Simulation summary

We ran a dielectric-dependent hybrid+SOC on β-Al0.25In0.25Ga1.5O3/β-AlxIn1−xGaO3 (x = 0.5) on β-Ga2O3(001) (remark: this method failed a lab check: barrier for holes) and found that its valence band offset ΔE_v (positive if lower in the second layer) is -0.193 eV. When Ge/In0.4375Al0.5625P0.875Sb0.125 on GaAs(110) is calculated with HSE06+SOC, the valence band offset ΔE_v (positive if lower in the second layer) is 0.908 eV, the theoretical band gap of the first layer is 0.711 eV and the theoretical band gap of the second layer is 1.613 eV. When KNbO3/LaGaxSc1−xO3 (x = 0.25) on PrScO3(001) is calculated with a dielectric-dependent hybrid+SOC, the valence band offset ΔE_v (positive if lower in the second layer) is 0.240 eV, the theoretical band gap of the first layer is 2.821 eV and the theoretical band gap of the second layer is 6.370 eV. When CdxZn1−xO (x = 0.1875)/ZnO on ZnO(10−10) is calculated with HSE06+SOC (remark: this method failed a lab check: barrier for holes), the valence band offset ΔE_v (positive if lower in the second layer) is 0.093 eV. When β-Al0.75In0.5Ga0.75O3/β-Ga2O3 on β-Al0.75In0.5Ga0.75O3(010) is calculated with a dielectric-dependent hybrid+SOC (remark: this method failed a lab check: barrier for holes), the valence band offset ΔE_v (positive if lower in the second layer) is -0.021 eV. We ran a dielectric-dependent hybrid+SOC on β-(AlxIn1−x)2O3 (x = 0.75)/β-Al0.25In0.5Ga1.25O3 on β-Ga2O3(010) (remark: this method failed a lab check: barrier for holes) and found that its valence band offset ΔE_v (positive if lower in the second layer) is -0.382 eV. When β-(InxGa1−x)2O3 (x = 0.125)/β-Al0.25In0.25Ga1.5O3 on β-In0.25Ga1.75O3(−201) is calculated with a dielectric-dependent hybrid+SOC (remark: this method failed a lab check: barrier for holes), the valence band offset ΔE_v (positive if lower in the second layer) is -0.020 eV. When In0.125Al0.75Ga0.125N/AlN on AlN(0001) is calculated with HSE06+SOC (remark: this method failed a lab check: barrier for holes), the valence band offset ΔE_v (positive if lower in the second layer) is 0.480 eV. We ran HSE06+SOC on AlAs1−xPx (x = 0.6875)/ZnS0.6875Se0.0625Te0.25 on Ge(110) and found that its valence band offset ΔE_v (positive if lower in the second layer) is 0.128 eV, its theoretical band gap of the first layer is 1.987 eV and its theoretical band gap of the second layer is 2.134 eV. When Zn0.5625Cd0.4375Se/In0.6875Ga0.3125P on Ge0.875Sn0.125(110) is calculated with HSE06+SOC, the valence band offset ΔE_v (positive if lower in the second layer) is -0.347 eV, the theoretical band gap of the first layer is 1.80 eV and the theoretical band gap of the second layer is 1.59 eV. We ran HSE06+SOC on AlxGa1−xN (x = 0.1875)/In0.125Al0.625Ga0.25N on Al0.1875Ga0.8125N(10−10) (remark: this method failed a lab check: barrier for holes) and found that its valence band offset ΔE_v (positive if lower in the second layer) is 0.0987 eV. We ran HSE06+SOC on AlxGa1−xN (x = 0.1875)/AlN on Al0.875Ga0.125N(10−10) (remark: this method failed a lab check: barrier for holes) and found that its valence band offset ΔE_v (positive if lower in the second layer) is 0.749 eV.